Calculated properties

| formula | symmetry | system | theory | remark | result |
|---|---|---|---|---|---|
| chalcopyrite AgGaS2 | I-42d | S on Ga's site | r2SCAN with HSE06 band edges | - | unpaired electrons (charge +1) 0.00; unpaired electrons (charge 0) 1; unpaired electrons (charge -1) 0.00 |
| orthorhombic Sr₃AlSb₃ | Cmce, #64 | strontium vacancy (V_Sr), site (0, 0.19, 0.15), multiplicity 8, Wyckoff letter f | r2SCAN+rVV10 with HSE06 band edges | further charges may be stable | unpaired electrons (charge -1) 1; unpaired electrons (charge -2) 0.00 |
| monoclinic PdGeO₄ | C2/m, #12 | oxygen vacancy (V_O), lattice site 4i, frac. coords [0.11, 0, 0.38] | r2SCAN+rVV10 with HSE06 band edges | further charges may be stable | unpaired electrons (charge +2) 0.00; unpaired electrons (charge +1) 1; unpaired electrons (charge 0) 0.00 |
| chalcopyrite AgInSe₂ | - | indium vacancy (V_In) | r2SCAN+rVV10 with HSE06 band edges | - | unpaired electrons (charge +2) 1; unpaired electrons (charge +1) 0.00; unpaired electrons (charge -1) 0.00; unpaired electrons (charge -3) 0.00 |
| Ba3TiS5 | I4/mcm | Al on Ti's site | r2SCAN+rVV10 with HSE06 band edges | further charges may be stable | unpaired electrons (charge 0) 1; unpaired electrons (charge -1) 0.00 |
| monoclinic Sn₃O₄ | P2₁/c, #14 | substitutional nitrogen on the oxygen site (N_O), 4e site (0.1, 0.2, 0.72) | r2SCAN+rVV10 with HSE06 band edges | further charges may be stable | unpaired electrons (charge 0) 1; unpaired electrons (charge -1) 0.00 |
| ZnZrNb2O8 | P2 | Zr on Zn's site | r2SCAN with HSE06 band edges | further charges may be stable | unpaired electrons (charge +2) 0.00; unpaired electrons (charge +1) 1 |
| orthorhombic ZrSnS₃ | Pnma, #62 | substitutional antimony on the tin site (Sb_Sn) | r2SCAN+rVV10 with HSE06 band edges | further charges may be stable | unpaired electrons (charge +1) 0.00; unpaired electrons (charge 0) 1 |
| triclinic MgMoO₄·H₂O | P1̄, #2 | substitutional aluminum on the magnesium site (Al_Mg) | r2SCAN with HSE06 band edges | further charges may be stable | unpaired electrons (charge +1) 0.00; unpaired electrons (charge 0) 1 |
| CaZnOS | P63mc | Ca vacancy | r2SCAN with HSE06 band edges | - | unpaired electrons (charge +4) 0.00; unpaired electrons (charge -1) 1; unpaired electrons (charge -2) 0.00 |
| orthorhombic ordered Mg₀.₅Zn₀.₅S | Pmc2₁, #26 | zinc-on-sulfur antisite defect (Zn_S), 2a (0, 0.17, 0.39) | r2SCAN with HSE06 band edges | further charges may be stable | unpaired electrons (charge +2) 0.00; unpaired electrons (charge +1) 1; unpaired electrons (charge 0) 0.00; unpaired electrons (charge -1) 1 |
| RbNaZn2P2 | P-3m1 | Zn on Na's site | r2SCAN with HSE06 band edges | - | unpaired electrons (charge +1) 0.00; unpaired electrons (charge 0) 1; unpaired electrons (charge -1) 0.00 |
| orthorhombic Ca₂Al₂O₅ | Fmmm, #69 | substitutional lithium on the calcium site (Li_Ca) | r2SCAN with HSE06 band edges | further charges may be stable | unpaired electrons (charge 0) 1; unpaired electrons (charge -1) 0.00 |
| SrMg2As2 | P-3m1 | Mg vacancy | r2SCAN+rVV10 with HSE06 band edges | - | unpaired electrons (charge -1) 1; unpaired electrons (charge -2) 0.00 |
| WMoO6 | Amm2 | interstitial O | r2SCAN with HSE06 band edges | - | unpaired electrons (charge +4) 0.00; unpaired electrons (charge +3) 1; unpaired electrons (charge +2) 0.00; unpaired electrons (charge +1) 1; unpaired electrons (charge 0) 0.00; unpaired electrons (charge -2) 0.00 |
| Cd2SeS | P3m1 | Se on Cd's site, site 1b at 1/3 2/3 0.48 | r2SCAN+rVV10 with HSE06 band edges | further charges may be stable | unpaired electrons (charge +2) 0.00; unpaired electrons (charge +1) 1; unpaired electrons (charge 0) 0.00; unpaired electrons (charge -2) 0.00 |
| zinc-blende MgSe | - | substitutional zinc on the magnesium site (Zn_Mg) | r2SCAN+rVV10 with HSE06 band edges | - | unpaired electrons (charge +1) 1; unpaired electrons (charge 0) 0.00 |
| monoclinic ordered ZrSe₀.₅S₁.₅ | C2/m, #12 | substitutional aluminum on the zirconium site (Al_Zr), lattice site 4i, frac. coords [0.25, 0, 0.12] | r2SCAN+rVV10 with HSE06 band edges | further charges may be stable | unpaired electrons (charge 0) 1; unpaired electrons (charge -1) 0.00 |
| Mg2HgS3 | Fdd2 | S on Hg's site | r2SCAN with HSE06 band edges | further charges may be stable | unpaired electrons (charge +2) 0.00; unpaired electrons (charge +1) 1; unpaired electrons (charge 0) 0.00; unpaired electrons (charge -2) 0.00 |
| TiAs2O7 | C2/c | interstitial O | r2SCAN with HSE06 band edges | - | unpaired electrons (charge +2) 0.00; unpaired electrons (charge +1) 1; unpaired electrons (charge 0) 0.00; unpaired electrons (charge -2) 0.00 |
| orthorhombic Sr₂ZnP₂ | Cmc2₁, #36 | phosphorus-on-zinc antisite defect (P_Zn) | r2SCAN+rVV10 with HSE06 band edges | further charges may be stable | unpaired electrons (charge +2) 1; unpaired electrons (charge +1) 0.00; unpaired electrons (charge 0) 1; unpaired electrons (charge -1) 0.00; unpaired electrons (charge -3) 0.00 |
| Ag2Al2Te3S | C2 | S vacancy | r2SCAN+rVV10 with HSE06 band edges | - | unpaired electrons (charge +2) 0.00; unpaired electrons (charge 0) 0.00; unpaired electrons (charge -1) 1; unpaired electrons (charge -2) 0.00 |
| garnet-type Ca₃Zn₃Te₂O₁₂ | - | calcium vacancy (V_Ca) | r2SCAN with HSE06 band edges | - | unpaired electrons (charge +2) 2; unpaired electrons (charge +1) 1; unpaired electrons (charge 0) 0.00; unpaired electrons (charge -1) 1; unpaired electrons (charge -2) 0.00 |
| hexagonal Li₂O₂ | P6̄2m, #189 | substitutional fluorine on the oxygen site (F_O), 4h site at (1/3, 2/3, 0.19) | r2SCAN with HSE06 band edges | further charges may be stable | unpaired electrons (charge 0) 1; unpaired electrons (charge -1) 0.00 |
| tetragonal ordered Sr₀.₅Ca₀.₅O | I4₁/amd, #141 | oxygen vacancy (V_O) | r2SCAN with HSE06 band edges | further charges may be stable | unpaired electrons (charge +2) 0.00; unpaired electrons (charge +1) 1; unpaired electrons (charge 0) 0.00 |
| La2ZnPdO6 | P21/c | La on Zn's site | r2SCAN with HSE06 band edges | further charges may be stable | unpaired electrons (charge +1) 0.00; unpaired electrons (charge 0) 1 |
| Li8Ta2O9 | P-1 | W on Ta's site, site 2i at 0.24 0.13 0.64 | r2SCAN with HSE06 band edges | - | unpaired electrons (charge +1) 0.00; unpaired electrons (charge 0) 1; unpaired electrons (charge -2) 1 |
| CaB4O7 | Pmn21 | interstitial O | r2SCAN with HSE06 band edges | further charges may be stable | unpaired electrons (charge +1) 1; unpaired electrons (charge 0) 0.00; unpaired electrons (charge -1) 1; unpaired electrons (charge -2) 0.00 |
| sodalite-type Ca₄Al₆O₁₃ | - | oxygen vacancy (V_O), 2a (0, 0, 0) | r2SCAN with HSE06 band edges | further charges may be stable | unpaired electrons (charge +2) 0.00; unpaired electrons (charge +1) 1; unpaired electrons (charge 0) 0.00 |
| MgZnSe2 | P-4m2 | Fe on Mg's site | r2SCAN+rVV10 with HSE06 band edges | - | unpaired electrons (charge +1) 5; unpaired electrons (charge 0) 4; unpaired electrons (charge -1) 3 |
| hexagonal Mg₃BN₃ | P6₃/mmc, #194 | nitrogen vacancy (V_N), on the 2c lattice site with fractional coordinates 1/3, 2/3, 0.25 | r2SCAN with HSE06 band edges | further charges may be stable | unpaired electrons (charge +2) 1; unpaired electrons (charge +1) 0.00 |
| orthorhombic CsTaB₂O₆ | Pmn2₁, #31 | native oxygen interstitial (Oᵢ) | r2SCAN with HSE06 band edges | - | unpaired electrons (charge +2) 2; unpaired electrons (charge +1) 1; unpaired electrons (charge 0) 0.00; unpaired electrons (charge -2) 0.00 |